DFT results

crystal & symmetry & functional & result \\
\hline
Ca₃Mg₄Au₄ intermetallic & #71 & DFT (r2SCAN) & closest Mg–Au contact distance 2.74 angstrom; closest Ca–Au contact distance 3.14 angstrom \\
sodium plutonium vanadium selenide (Na₃PuV₂Se₆) & #12 & DFT (r2SCAN) & closest V–Se contact distance 2.63 angstrom; closest Pu–Se contact distance 2.83 angstrom; closest Na–Se contact distance 2.87 angstrom \\
NiPtNbO6 & P42nm & r²SCAN+U & closest Nb–O contact distance 1.95 angstrom; closest Pt–O contact distance 1.95 angstrom; closest Ni–O contact distance 2.02 angstrom \\
YbCu₄Al₈ intermetallic & #139 & DFT (r2SCAN) & closest Cu–Al contact distance 2.54 angstrom; NN Cu–Cu separation 2.54 angstrom; closest Yb–Al contact distance 3.03 angstrom \\